Formula, Symmetry, Method, Result
CoNi2Ru, I4/mmm, SevenNet-0 (machine-learned potential), cell volume (16 atoms) 186.6 Å³; volume per atom 11.66 Å³
CdHgPBr, Pmm2, MACE-MPA-0 (machine-learned potential), conventional cell volume 124.0 Å³; number of formula units Z 1
CsRbCd2OSe2, P-1, SevenNet-0 (machine-learned potential), unit-cell volume 424.6 Å³; number of atoms in the cell 14
Ru3Ni2Cu, P3m1, MACE-MPA-0 (machine-learned potential), cell volume 76.85 Å³; number of formula units Z 1; volume per atom 12.81 Å³
La4O5, R-3m, r²SCAN, unit cell volume (hexagonal axes) 457.1 Å³; number of formula units Z 3
Cu2ZnAs2, Cmcm, r2SCAN+rVV10, conventional cell volume (20 atoms) 337.0 Å³
WSe3, P6/mmm, GGA-PBE, unit cell volume 393.9 Å³; number of formula units Z 3
C6H4BCl3N2Te, C2/m, HSE06+D3(BJ), conventional cell volume 991.5 Å³; number of formula units Z 4
Al2InGaNSb3, Amm2, r²SCAN, cell volume V (Z = 2) 440.8 Å³
WC-type MoP, -, GGA-PBE, unit cell volume 29.13 Å³; number of atoms in the cell 2
V4CP2N, P-3m1, GGA-PBEsol, unit cell volume 85.77 Å³; number of formula units Z 1
ZnCdGeSiO6, R3, LDA, unit cell volume (hexagonal axes) 296.4 Å³; number of formula units Z 3; volume per atom 9.879 Å³
TiNb2N4, P63/mmc, r²SCAN, unit cell volume (Z = 2) 142.4 Å³
Lu2FeZnO6, R-3, HSE, "unit cell volume (hexagonal axes, Z = 3) 324.1 Å³"
Pd8Si3Ge, I4mm, PET-OMat-S (machine-learned potential), cell volume V (24 atoms) 363.1 Å³
Ag3Sb, I-43m, r²SCAN, unit-cell volume (32 atoms) 631.7 Å³; volume per atom 19.74 Å³
AuCu5Al2, I4/mmm, r2SCAN+SOC, volume of the conventional unit cell 206.9 Å³; number of atoms in the cell 16
YMn6Ga2Al4, Amm2, r²SCAN, unit cell volume (Z = 2) 410.0 Å³; volume per atom 15.77 Å³
RbSnCl3, Pnma, r2SCAN+rVV10, unit cell volume 580.0 Å³; number of formula units Z 4
Co(C4H6N8)(N3)2, P-1, r2SCAN+rVV10, conventional cell volume 248.2 Å³; number of atoms in the cell 25
GeSc2Se2Te2, Pmm2, GGA-PBE, conventional cell volume 374.6 Å³; number of formula units Z 2; volume per atom 26.76 Å³
K2ZrTaC6, Fm-3m, MACE-MPA-0 (machine-learned potential), volume of the unit cell 687.6 Å³; number of formula units Z 4
WMn2P12, C2/c, r²SCAN, volume of the conventional unit cell 867.0 Å³; number of atoms in the cell 60
KOsOBr4, C2/m, r2SCAN+rVV10, unit cell volume (14 atoms) 353.8 Å³
Mg3Hg, P63/mmc, GGA-PBE, unit cell volume 170.3 Å³; number of formula units Z 2
Ba3Cu2Ga, P3m1, r²SCAN, unit cell volume 441.6 Å³; number of atoms in the cell 12; volume per atom 36.80 Å³
TaNbGe4, C2/m, PET-OMat-S (machine-learned potential), cell volume V 199.0 Å³; number of atoms in the cell 12
CaFe2O4-type CaCo2O4, -, r2SCAN+U, unit-cell volume (28 atoms) 261.5 Å³
Sr3Al2Ge4, C2/m, GGA-PBEsol, unit cell volume 429.6 Å³; number of formula units Z 2
zinc-blende InP, F-43m, GGA-PBE, volume of the unit cell (Z = 4) 211.1 Å³
NaAg2Cl3, I4/mmm, MS0, unit cell volume (12 atoms) 262.0 Å³
Mg3InAlO6, R3m, SevenNet-l3i5 (machine-learned potential), volume of the unit cell (hexagonal axes) 390.1 Å³; number of atoms in the cell 33